First-principles data

crystal; symmetry; functional; result
Sr2Cr2SiO7; P21; PBE+U; "unit cell volume 330.5 Å³; number of atoms in the cell 24"
Y₂ZnTe₄; Pnma, #62; r2SCAN+rVV10; "unit cell volume (28 atoms) 934.1 Å³; volume per atom 33.36 Å³"
HfCr2SiC4; P3m1; r2SCAN meta-GGA; "unit cell volume 92.06 Å³; number of formula units Z 1"
KCo₂Ga₉; P6/mmm, #191; DFT (PBEsol); "unit cell volume 206.3 Å³; number of formula units Z 1"
KLiTe; P4/nmm, #129; HSEsol; "unit cell volume 174.3 Å³; number of formula units Z 2; volume per atom 29.05 Å³"
Cd₂SeTe; P4/nmm, #129; rev-vdW-DF2; "unit cell volume 203.9 Å³; number of formula units Z 2"
La2Ta3Si4; P21/c; r2SCAN meta-GGA; unit cell volume (Z = 2) 346.1 Å³
Nb4SbAsN2; Pc; DFT (PBEsol); "unit cell volume 243.9 Å³; number of formula units Z 2"
SrBeF4; Pnma; r2SCAN meta-GGA; unit cell volume (Z = 4) 290.9 Å³
Al2SiTe; I-42d; DFT-LDA; "unit cell volume 409.5 Å³; number of formula units Z 4"
CaCu₆As₂; P4/mmm, #123; r2SCAN meta-GGA; "unit cell volume 137.5 Å³; number of atoms in the cell 9"
silicon carbide; R3m, #160; r2SCAN meta-GGA; unit cell volume (hexagonal axes, 24 atoms) 247.9 Å³